## Al5Co2Mn (I4/mmm, tetragonal)
SOGGA results
D(E) averaged from about 0.2 eV below to about 0.2 eV above E_F: 0.417 states/eV per atom
spin polarization near E_F: 37.41 %
maximum spin magnetic moment on a single atom: 2.130 μ_B
E_MAE (easy axis > 0): 0.002 meV/atom
magnetocrystalline anisotropy constant K (K > 0 for an easy axis): 0.025 MJ/m³
orbital magnetic moment of the most magnetic element: 0.010 μ_B

## CrCu3La2P4 (P-4m2, tetragonal)
DFT-r2SCAN results
remark: doubtful
D(E) averaged from about 0.2 eV below to about 0.2 eV above E_F: 0.229 states/eV per atom

## AgNi4Zn5 (P4/mmm)
DFT-HSE06 results
D(E) averaged from about 0.2 eV below to about 0.2 eV above E_F: 0.238 states/eV per atom

## MoNb2NiTi2 (P4mm, tetragonal), biaxial ε_∥ = +3%, (110) plane
DFT-r2SCAN results
D(E) averaged from about 0.2 eV below to about 0.2 eV above E_F: 0.974 states/eV per atom
strain energy per atom: 11.86 meV/atom
average in-plane normal stress (+ tensile, − compressive): 4.046 GPa

## CaAu3Zn3 (P63/m), (0001) surface, 4.2 Å film
DFT-r2SCAN results
remark: doubtful
D(E) averaged from about 0.2 eV below to about 0.2 eV above E_F: 0.219 states/eV per atom

## Pt2ScSi2 (I4/mmm, tetragonal)
DFT (LDA) results
D(E) averaged from about 0.2 eV below to about 0.2 eV above E_F: 0.555 states/eV per atom

## La3In2Ga (P-3m1), +1.6% biaxial strain in the (11-20) plane
DFT-PBEsol results
D(E) averaged from about 0.2 eV below to about 0.2 eV above E_F: 0.615 states/eV per atom
strain energy per atom: 4.943 meV/atom
average in-plane normal stress (+ tensile, − compressive): 1.682 GPa

## AsHf2Sc (Cmcm, orthorhombic)
DFT (LDA) results
D(E) averaged from about 0.2 eV below to about 0.2 eV above E_F: 0.934 states/eV per atom

## Hf2OS (P63/mmc), on the lattice of Hf2CS
DFT (LDA) results
D(E) averaged from about 0.2 eV below to about 0.2 eV above E_F: 0.813 states/eV per atom

## AuCaCuSr (Amm2, orthorhombic)
DFT (LDA) results
D(E) averaged from about 0.2 eV below to about 0.2 eV above E_F: 0.545 states/eV per atom
avg. Fermi velocity v_F: 4.851 10⁵ m/s

## Ru5Co2Ni (R-3m)
SCAN+rVV10 results
D(E) averaged from about 0.2 eV below to about 0.2 eV above E_F: 0.898 states/eV per atom
spin polarization near E_F: -5.47 %
maximum spin magnetic moment on a single atom: 2.111 μ_B

## BaInO3 (Pm-3m, cubic)
DFT-r2SCAN results
D(E) averaged from about 0.2 eV below to about 0.2 eV above E_F: 0.951 states/eV per atom
polycrystalline shear modulus in the Voigt-Reuss-Hill approximation: 54.75 GPa
VRH Young's modulus: 141.8 GPa
C11: 217.7 GPa
C12: 64.25 GPa
C44: 43.58 GPa